Simulation summary

r2SCAN+rVV10 shifted to the HSE06 gap gives Rb2TlInBr4 (space group No. 10) a long-wavelength refractive index of 1.89, an optical dielectric constant of 3.59, an index of refraction at 589 nm of 1.96, a long-wavelength birefringence of 0.008, a Δn(589 nm) of 0.007 and an Abbe coefficient of 18.

r2SCAN with HSE06 band edges predicts that a potassium atom occupying a barium lattice site (KBa) in BaPd(SO4)2 (space group No. 12) (at the allowed chemical potentials that minimize its formation energy) (remark: further charges may be stable) has a defect formation energy at mid-gap of 0.04 eV.

r2SCAN gives manganese monogermanide (space group No. 194) an electronic DOS at the Fermi energy of 0.27 per eV per atom.

PET-OMat-S (machine-learned potential) predicts that Ru2RhCo5 (space group No. 156) has a compression modulus of 189 GPa.